With r²SCAN, we obtain for CrRhPt2 (I-4m2) an E_f of -0.3 eV atom⁻¹.
With WC, we obtain for Au1 K1 Se1 (P4/nmm, #129) (remark: doubtful: it includes the strain energy of another functional's geometry) an E_f of -0.5 eV atom⁻¹.
Calculations on Ge1 S1 Sc4 Te6 (P-3m1, #164) with LDA (remark: doubtful: it includes the strain energy of another functional's geometry) yield an E_f of -1.1 eV atom⁻¹.
With r²SCAN, we obtain for Ir2 Ni1 (Immm, #71) an E_f of 0.0 eV atom⁻¹.
Calculations on As1 La1 O1 Ru1 (P4/nmm, #129) with MACE-MPA-0 (machine-learned potential) yield an E_f of -2.0 eV atom⁻¹.
With r2SCAN+rVV10, we obtain for As2 Ba1 In1 Rb2 (Pmc2₁, #26) an E_f of -0.8 eV atom⁻¹.
Calculations on Hf2SnC MAX phase (P63/mmc) with BEEF-vdW yield an E_f of -0.7 eV atom⁻¹.
Calculations on sodium plumbite (Pbcn, #60) with r2SCAN+rVV10 yield an E_f of -1.5 eV atom⁻¹.
Calculations on ordered Al₀.₅Ga₁.₅NSb (P3m1, #156) with LAK (remark: doubtful: it includes the strain energy of another functional's geometry) yield an E_f of 0.0 eV atom⁻¹.
With PET-OMat-S (machine-learned potential), we obtain for Ta3TiRh2 (P4mm) an E_f of -0.4 eV atom⁻¹.
With GGA-PBEsol, we obtain for SrPbIn2Al2Te8 (P422) an E_f of -0.6 eV atom⁻¹.
With r2SCAN+rVV10, we obtain for Bi3 Rh1 (Im-3, #204) an E_f of -0.2 eV atom⁻¹.